{"formula": "Ti2Ga0.75Sn0.25C", "sg": "P63/mmc", "case": "random alloy", "xc": "r2SCAN", "mean first-shell distance R for Ti–Ga pairs [angstrom]": 2.85, "mean first-shell distance R for Ti–Sn pairs [angstrom]": 2.89, "average NN distance d(Ga–Ga) [angstrom]": 3.06, "mean first-shell distance R for Ga–Sn pairs [angstrom]": 3.12, "average NN distance d(Sn–Sn) [angstrom]": 3.20}
{"formula": "Al0.933Co0.067P", "sg": "F-43m", "case": "disordered solid solution", "xc": "r2SCAN", "mean first-shell distance R for Al–P pairs [angstrom]": 2.37, "mean first-shell distance R for Co–P pairs [angstrom]": 2.20}
{"formula": "AlN0.967Sb0.033", "sg": "P6_3mc", "case": "disordered solid solution", "xc": "r2SCAN", "mean first-shell distance R for Al–N pairs [angstrom]": 1.91, "mean first-shell distance R for Al–Sb pairs [angstrom]": 2.39}
{"formula": "Gd0.625Y0.375TaO4", "sg": "C2/c", "case": "random alloy", "xc": "r2SCAN", "mean first-shell distance R for Gd–O pairs [angstrom]": 2.39, "mean first-shell distance R for Y–O pairs [angstrom]": 2.37}
{"formula": "Nb5Ge2.25Ga0.75", "sg": "I4/mcm", "case": "disordered solid solution", "xc": "r2SCAN", "mean first-shell distance R for Nb–Ge pairs [angstrom]": 2.78, "mean first-shell distance R for Nb–Ga pairs [angstrom]": 2.79, "average NN distance d(Ge–Ge) [angstrom]": 2.58, "mean first-shell distance R for Ge–Ga pairs [angstrom]": 2.53}
{"formula": "SnSeTe (Te fraction 0.5)", "sg": "Pnma", "case": "disordered solid solution", "xc": "r2SCAN+rVV10", "mean first-shell distance R for Sn–Se pairs [angstrom]": 2.78, "mean first-shell distance R for Sn–Te pairs [angstrom]": 2.96}